[r2SCAN] Mg5Se4Te (R3m, no. 160): unit cell volume (hexagonal axes) = 827.3 Å³, number of formula units Z = 3, volume per atom = 27.58 Å³
[HSE06] GaAl2P2As (Imm2): cell volume (Z = 2) = 254.8 Å³, volume per atom = 21.23 Å³
[r2SCAN] Hf2NiIr3Si4 (P-4m2, no. 115): volume of the unit cell (10 atoms) = 150.6 Å³
[r2SCAN] TiWFe3Be (P6_3mc, no. 186): volume of the unit cell = 144.4 Å³, number of formula units Z = 2
[r2SCAN] Sc3B4C (C2, no. 5): unit cell volume (64 atoms) = 678.4 Å³
[r2SCAN] Y2Ru3Ge5 (Ibam, no. 72): conventional cell volume (40 atoms) = 701.2 Å³
[r2SCAN] HfZrSn (I4mm): cell volume (Z = 2) = 132.5 Å³
[rVV10] C10H2I2O2S2 (P2_1/c, no. 14): cell volume V = 572.5 Å³, number of atoms in the cell = 36
[rigid-ion Morse (force field)] Li2ZnGeO4 (Pmn2_1, no. 31): unit cell volume = 174.2 Å³, number of atoms in the cell = 16
[PBE] Ni2Ge (P6_3/mmc, no. 194): volume of the conventional unit cell = 71.54 Å³, number of atoms in the cell = 6, volume per atom = 11.92 Å³
[r2SCAN] MgSc2ZrO6 (Ibca, no. 73): volume of the conventional unit cell (Z = 8) = 947.2 Å³
[PET-OMat-S (machine-learned potential)] Ta2Nb2SiC2 (R3m, no. 160): cell volume (hexagonal axes, Z = 3) = 297.6 Å³, volume per atom = 14.17 Å³
[PBE] Ga2AlP2As (I-4m2): unit cell volume (Z = 2) = 264.2 Å³
[r2SCAN] Ti4VGa3 (I4/mmm): unit cell volume = 245.3 Å³, number of atoms in the cell = 16
[r2SCAN] Ba2Nb2O7 (P-1): volume of the unit cell (44 atoms) = 788.0 Å³
[PET-OMat-S (machine-learned potential)] Ta3W6NbNi2 (Immm, no. 71): unit cell volume = 385.4 Å³, number of atoms in the cell = 24, volume per atom = 16.06 Å³
[r2SCAN] Lu2Th3Sn3B (P6_3/mcm, no. 193): unit cell volume = 479.2 Å³, number of formula units Z = 2, volume per atom = 26.62 Å³
[r2SCAN] Rb2ZnGeO4 (Pc, no. 7): unit cell volume (Z = 2) = 264.6 Å³, volume per atom = 16.54 Å³
[r²SCAN+SOC] Y2Ti2SiGe (Imma, no. 74): unit cell volume (24 atoms) = 499.0 Å³, volume per atom = 20.79 Å³
[r2SCAN] Al3Sb2Se (Immm, no. 71): unit cell volume = 267.0 Å³, number of formula units Z = 2
[HSE06] CdHgZn2S4 (Ama2, no. 40): unit cell volume = 726.7 Å³, number of formula units Z = 4, volume per atom = 22.71 Å³
[r2SCAN] YWO4 (C2/c, no. 15): conventional cell volume (24 atoms) = 290.3 Å³
[PET-OMat-S (machine-learned potential)] rhombohedral AgBiSe2: conventional cell volume (hexagonal axes) = 303.0 Å³, number of atoms in the cell = 12
[r²SCAN+rVV10] SnZnSeTe (P6_3mc, no. 186): unit cell volume (8 atoms) = 238.4 Å³